Calculated properties

Formula & Symmetry & Functional & Result \\
\hline
delafossite LuAgO2 & R-3m & r2SCANh & unit cell volume (hexagonal axes, 12 atoms) 187.0 Å³ \\
CaSiTeO$_{6}$ & P-6c2 & r2SCAN meta-GGA & unit cell volume (Z = 2) 214.6 Å³; volume per atom 11.92 Å³ \\